Calculated properties

When Bi$_{2}$O$_{2}$Se (103) [I4/mmm] covered by TaIr$_{3}$ (110) [Pm-3m] is calculated with r²SCAN+rVV10 (remark: this method failed a lab check: work of separation), the ideal work of separation (W$_{sep}$) is 2.39 J m-2.
We ran r²SCAN on ScPdAuIn (space group F-43m) and found that its reflection dip wavelength λ$_{dip}$ is 490 nm and its R$_{min}$ at the reflectivity dip is 30 %.
We ran r²SCAN on Ti5NbSn2 (space group I4/mmm) and found that its principal EFG component V$_{zz}$ at the Nb site is -3.06 ×10²¹ V/m², its asymmetry parameter η of the Nb EFG tensor is 0.00, its modulus of the niobium nuclear quadrupole coupling e²Qq/h is 23.7 MHz, its highest-frequency Nb NQR line is 3.95 MHz, its principal EFG component V$_{zz}$ at the Sn site is 3.08 ×10²¹ V/m² and its asymmetry parameter η of the Sn EFG tensor is 0.90.
When electron carriers in monoclinic zinc azide (Zn(N$_{3}$)$_{2}$) (space group C2, no. 5) is calculated with r²SCAN+SOC, the thermoelectric power (TEP) at 600 K with doping of 1e+18 per cubic centimetre is -689 uV/K, the thermoelectric power (TEP) at 600 K with doping of 1e+19 per cubic centimetre is -491 uV/K, the thermoelectric power (TEP) at 600 K with doping of 1e+20 per cubic centimetre is -293 uV/K and the thermoelectric power (TEP) at 600 K with doping of 1e+21 per cubic centimetre is -101 uV/K.
We ran r²SCAN+rVV10 on a vertical GeS/Bi$_{2}$Te$_{2}$Se heterostructure of monolayers and found that its interlayer binding energy is 17.1 meV/Å², its interfacial distance is 3.38 Å and its interlayer dipole step is 0.0201 eV.
We ran HSE on cubic Ba2 Ce1 O6 Sn1 (space group Fm-3m, no. 225) and found that its computed band gap is 4.28 eV.
We ran r²SCAN on tetragonal Fe1 Pd5 S1 (space group P4/mmm, no. 123) and found that its elastic shear modulus is 52.1 GPa, its Young's modulus is 141 GPa, its Poisson's ratio ν is 0.36, its crystal density is 9.83 g/cm3, its modulus of hydrostatic compression is 163 GPa and its universal anisotropy index (5G_V/G$_{R}$ + K$_{V}$/K$_{R}$ − 6) is 0.41.
We ran optB86b-vdW on a Li$_\text{i}^{×}$ center in triclinic Ga5 In2 Sb7 (space group P1, no. 1) (28-atom supercell, elemental reference states) (remark: doubtful: it includes the strain energy of another functional's geometry) and found that its ΔE$_{f}$ is -0.26 eV.
When monoclinic C3 Mo2 Zr2 (space group C2/m, no. 12) is calculated with r²SCAN, the atomic volume is 13.2 Å³ per atom.
We ran r²SCAN+U on monoclinic Ca3 O12 V5 (space group C2/c, no. 15) and found that its atomic volume is 12.0 Å³ per atom.
When amorphous Ge22As19Se31Te28 is calculated with r²SCAN+rVV10 (remark: a learned potential made the glass), the volumetric mass density is 4.82 g/cm3.
When rhombohedral Ir1 Re3 Y2 (space group R-3m, no. 166) is calculated with r²SCAN, the computed band gap is 0.00 eV.
When trigonal Co1 F6 Zn1 (space group P-31c, no. 163) is calculated with HSE, the computed band gap is 3.59 eV.
We ran r²SCAN on monoclinic Co2 Ir1 Ni1 (space group P2/m, no. 10) and found that its formation enthalpy is 0.03 eV/atom.
We ran r²SCAN+rVV10 on Ag2S3 (space group Fdd2) and found that its crystal density is 4.64 g/cm3, its formation energy with respect to competing phases is 113 meV per atom and its crystal binding energy relative to isolated atoms is 3.10 eV/atom.
We ran HSE on monoclinic P6 Pt1 Sr1 (space group C2/m, no. 12) and found that its computed band gap is 0.87 eV.
We ran r²SCAN on tetragonal Mn2 Ta1 Ti1 (space group P4/mmm, no. 123) and found that its ħω_p is 5.48 eV, its RMS Fermi velocity is 5.63 ×10⁵ m/s, its ρ$_{0}$ × λ is 10.1 ×10⁻¹⁶ Ω m², its minimum plasma frequency is 5.46 eV, its largest intraband plasma frequency is 5.52 eV and its product of resistivity and electron mean free path along the most favourable axis is 9.91 ×10⁻¹⁶ Ω m².
When tetragonal Al2 La2 O7 Ra1 (space group I4/mmm, no. 139) (temperature: 300) is calculated with r²SCAN, the largest eigenvalue of κ$_{lat}$ (r2SCAN, phonon BTE, T = 300 K) is 5.80 W/m·K, the isotopically pure average lattice thermal conductivity at 300 K (r2SCAN, BTE) is 5.31 W/m·K, the relative weight of four-phonon processes in the scattering of heat-conducting phonons at 300 K (r2SCAN Boltzmann transport) is 15.7 %, the phonon mean free path at 50% cumulative lattice thermal conductivity at 300 K (BTE, r2SCAN) is 52.2 nm, the κ$_{lat}$ along the a axis at 300 K from the phonon Boltzmann equation in r2SCAN is 5.80 W/m·K and the lattice thermal conductivity along the b axis at 300 K (BTE, r2SCAN) is 5.80 W/m·K.
We ran HSE on orthorhombic Ba1 Cu3 O5 Sr1 (space group Amm2, no. 38) (ε$_{biax}$ = -3% in the (001) plane) and found that its DOS near E$_{F}$ (about ±0.2 eV) is 0.116 states/eV per atom, its strain energy is -16.92 meV per atom and its direction-averaged in-plane stress σ$_{ip}$ (positive for tension) is 1.794 GPa.
We ran r²SCAN with HSE06 band edges on a Ga$_\text{i}$ center in zinc-blende gallium arsenide (Δμ at the growth limit of lowest defect ΔH$_{f}$) (remark: further charges may be stable) and found that its defect formation energy E^f for a mid-gap Fermi level is 2.68 eV.
When cubic In7 Pt3 (space group Im-3m, no. 229) is calculated with r²SCAN, the crystal density is 10.74 g/cm3, the formation energy with respect to competing phases is 14 meV per atom, the crystal binding energy relative to isolated atoms is 3.92 eV/atom and the density of states at the Fermi energy is 0.19 per eV per atom.
We ran GGA-PBEsol on hexagonal Ge1 Mn3 (space group P6$_{3}$/mmc, no. 194) (at 16 GPa) and found that its volume change is -6.350 %.
When triclinic Ga1 Pt4 Rh7 (space group P-1, no. 2) is calculated with r²SCAN, the average Bader volume per Rh atom is 13.9 Å^3, the average Bader volume per Pt atom is 15.7 Å^3 and the average Bader volume per Ga atom is 10.5 Å^3.
When an Y$_\text{Hf}$-Ti$_\text{Hf}$ pair in orthorhombic hafnium oxide (HfO$_{2}$) (space group Pca2$_{1}$, no. 29) is calculated with PBE0 (remark: the host may rearrange around Ti_Hf–Y_Hf(+1)), the trap level E$_{t}$ − E$_{v}$ (+/0) is 0.98 eV.